DFT results

compound, space group, theory, result
ScPdAg, #107, PET-OMat-S (machine-learned potential), unit-cell volume 108.6 Å³; number of atoms in the cell 6; volume per atom 18.10 Å³
Co₃NiMn₄, #229, DFT-HSE06, volume of the unit cell 206.6 Å³; number of atoms in the cell 16
NaLiNb₂S₄, #164, DFT-PBEsol, unit-cell volume 131.5 Å³; number of atoms in the cell 8; volume per atom 16.43 Å³
Ir2Co, C2/m, PET-OMat-S (machine-learned potential), unit cell volume 161.2 Å³; number of formula units Z 4
ScPtSi, P-62m, DFT-r2SCAN, unit cell volume (Z = 3) 149.4 Å³; volume per atom 16.60 Å³
MgHg₃Se₄, #160, DFT-PBEsol, volume of the conventional unit cell (hexagonal axes) 677.1 Å³; number of formula units Z 3
Ti₃NbPt₁₂, #123, DFT-r2SCAN, unit cell volume 243.7 Å³; number of atoms in the cell 16
actinium sesquioxide, #164, SevenNet-l3i5 (machine-learned potential), cell volume V (5 atoms) 92.60 Å³; volume per atom 18.52 Å³
KPt(PO₄)₂, #12, DFT-r2SCAN, unit-cell volume (Z = 2) 329.3 Å³
YVO3, Pnma, DFT-HSE06, conventional cell volume 223.8 Å³; number of atoms in the cell 20; volume per atom 11.19 Å³
Fe₄GaSb₃, #194, DFT-r2SCAN, unit cell volume 285.3 Å³; number of formula units Z 2
V₂MoCrN₄, #187, r²SCAN+rVV10, unit cell volume 70.05 Å³; number of formula units Z 1
Na₂CeN₂, #164, r²SCAN+rVV10, unit-cell volume (5 atoms) 74.45 Å³
Cd₆LaSc, #123, PET-OMAD-S (machine-learned potential), unit cell volume 179.7 Å³; number of formula units Z 1
MgAgF₄, #14, SevenNet-l3i5 (machine-learned potential), volume of the unit cell (Z = 2) 158.8 Å³
Ir₄Zn₂Al₃, #139, DFT-r2SCAN, unit cell volume (18 atoms) 241.4 Å³; volume per atom 13.41 Å³
Cu₃Al₄Si₄, #72, DFT-PBEsol, unit cell volume (44 atoms) 632.7 Å³
Rb₃Pb₃Bi, #161, DFT-r2SCAN, "volume of the unit cell (hexagonal axes, Z = 6) 1964 Å³"
Li₂HgZnGa₂S₆, #5, DFT-HSE06, unit-cell volume (24 atoms) 500.9 Å³
ZrTiSe₄, #119, PET-OMat-S (machine-learned potential), unit cell volume 305.8 Å³; number of formula units Z 2
YGa₂, #141, DFT-r2SCAN, conventional cell volume (12 atoms) 250.3 Å³; volume per atom 20.86 Å³
SrAuZn₂Ga, #107, DFT-r2SCAN, volume of the unit cell (Z = 2) 207.0 Å³
Ta₆OsRu, #12, DFT-HSE06, unit cell volume 534.2 Å³; number of atoms in the cell 32
Zr4SiGe7, Cm, PET-MAD-S 1.6 (machine-learned potential), unit-cell volume 435.8 Å³; number of formula units Z 2
Ba₂Au₃Ga₄Sb, #115, DFT-r2SCAN, cell volume V (10 atoms) 236.8 Å³; volume per atom 23.68 Å³
TiMo4, R-3m, r²SCAN+rVV10, "cell volume V (hexagonal axes, Z = 3) 232.6 Å³"
LaMo₂Ge₂C, #123, DFT-PBEsol, cell volume 99.46 Å³; number of formula units Z 1
TiCoPtAl, #216, MACE-MPA-0 (machine-learned potential), volume of the conventional unit cell 222.2 Å³; number of atoms in the cell 16
WNi2Ru2, C2/m, DFT-PBEsol, unit cell volume 126.6 Å³; number of atoms in the cell 10; volume per atom 12.66 Å³
CdZn₄SeTe₄, #160, DFT (LDA), unit cell volume (hexagonal axes) 803.4 Å³; number of formula units Z 3; volume per atom 26.78 Å³
Ba₂N₂Cl, #15, DFT-PBEsol, volume of the conventional unit cell 458.4 Å³; number of formula units Z 4
InGaN₂, #156, GFN1-xTB (tight binding), unit cell volume 179.6 Å³; number of formula units Z 3; volume per atom 14.96 Å³